HSE06+D3 predicts that FeAl [Pm-3m] has a unit-cell volume of 25.70 Å³, a number of atoms in the cell of 2 and a volume per atom of 12.85 Å³.
r2SCAN+rVV10 predicts that HfSnS3Te [P3m1, no. 156] has a volume of the unit cell of 150.7 Å³ and a number of formula units Z of 1.
r2SCAN gives La2Y3LuO9 [P3m1, no. 156] a cell volume V (Z = 1) of 215.4 Å³.
r2SCAN predicts that W2B3 [Imm2] has a unit cell volume (10 atoms) of 97.00 Å³.
r2SCAN predicts that V4Nb4Mo [I4/mmm, no. 139] has a conventional cell volume of 281.6 Å³, a number of formula units Z of 2 and a volume per atom of 15.64 Å³.
PET-OMat-S (machine-learned potential) gives Ag2CuIn [I4/mmm, no. 139] a cell volume V of 139.4 Å³ and a number of atoms in the cell of 8.
SevenNet-l3i5 (machine-learned potential) predicts that BaHgS2 [R-3m, no. 166] has a cell volume V (hexagonal axes, Z = 3) of 479.2 Å³ and a volume per atom of 39.93 Å³.
SevenNet-0 (machine-learned potential) predicts that Co4GeSi3 [P21, no. 4] has a volume of the conventional unit cell of 179.8 Å³ and a number of atoms in the cell of 16.
r2SCAN predicts that AlB2 [P6/mmm, no. 191] has a unit cell volume of 25.27 Å³ and a number of formula units Z of 1.
r2SCAN+rVV10 gives AuSn3Se2 [I4/mmm, no. 139] a unit cell volume of 296.4 Å³ and a number of formula units Z of 2.
PET-MAD-S 1.6 (machine-learned potential) predicts that Fr4SeS5 [Cm] has a volume of the conventional unit cell of 754.0 Å³ and a number of formula units Z of 2.
PBE gives BeTm2Co2Zn [P21/m, no. 11] a conventional cell volume (12 atoms) of 192.1 Å³ and a volume per atom of 16.01 Å³.
PET-OMat-S+D3(BJ) (machine-learned potential) predicts that Hf4TeS3H4Br4 [R3m, no. 160] has a volume of the unit cell (hexagonal axes, Z = 3) of 873.1 Å³.
r2SCAN predicts that Au2Zn3 [Fdd2, no. 43] has a volume of the unit cell of 615.0 Å³ and a number of formula units Z of 8.
HSE06 gives AuInSn [C2/m, no. 12] a volume of the conventional unit cell (12 atoms) of 298.1 Å³ and a volume per atom of 24.84 Å³.
r2SCAN predicts that CuNiSnSe4 [Imma] has a unit cell volume of 591.5 Å³, a number of atoms in the cell of 28 and a volume per atom of 21.13 Å³.
r2SCAN gives Ba4Hf2C2O7 [Pmma, no. 51] a conventional cell volume of 533.4 Å³, a number of formula units Z of 2 and a volume per atom of 17.78 Å³.
MACE-MPA-0 (machine-learned potential) gives Mn2NiZn3 [P4/mmm] a unit-cell volume of 78.48 Å³, a number of formula units Z of 1 and a volume per atom of 13.08 Å³.
r2SCAN predicts that SmHg2 [P6/mmm, no. 191] has a unit cell volume (Z = 1) of 73.95 Å³.
HSE06+D3 gives CsTbCdSe3 [Cmcm, no. 63] a unit-cell volume (24 atoms) of 716.2 Å³.
PBEsol+U gives LaCrF6 [Fm-3m] a volume of the conventional unit cell of 601.0 Å³ and a number of atoms in the cell of 32.
LDA predicts that Mn4FeRu3Ni4Ga4 [P-43m] has a conventional cell volume of 189.0 Å³ and a number of formula units Z of 1.
r2SCAN predicts that KLiZnSe2 [I-4m2, no. 119] has a volume of the unit cell of 232.2 Å³, a number of formula units Z of 2 and a volume per atom of 23.22 Å³.
SevenNet-l3i5 (machine-learned potential) gives Cu2NI [P-4m2] (remark: doubtful: it relaxed to a cell whose proportions differ from the given one's by over 8%) a volume of the conventional unit cell of 72.13 Å³ and a number of atoms in the cell of 4.
LDA gives Ga2InN3 [P-3m1, no. 164] a volume of the unit cell (Z = 1) of 61.91 Å³.
r2SCAN gives CoRuPd4Al6 [I4/mmm, no. 139] a unit cell volume of 325.7 Å³ and a number of atoms in the cell of 24.
r2SCAN gives TaNiP [P-6m2, no. 187] a conventional cell volume of 39.56 Å³, a number of atoms in the cell of 3 and a volume per atom of 13.19 Å³.
r2SCAN predicts that Y2CH2 [P-3m1, no. 164] has a cell volume V (5 atoms) of 69.90 Å³.
r2SCAN predicts that Ga4Al3P4As3 [R3m] has a unit cell volume (hexagonal axes, 42 atoms) of 897.7 Å³.
PBE gives Ba3Cd3SiGe2 [R32, no. 155] a unit cell volume (hexagonal axes) of 840.6 Å³ and a number of formula units Z of 3.
PBE+D3 gives rock-salt KF a cell volume V (Z = 4) of 156.8 Å³.
HSE06 predicts that Nb3Ag [Pm-3n, no. 223] has a cell volume of 141.5 Å³, a number of atoms in the cell of 8 and a volume per atom of 17.69 Å³.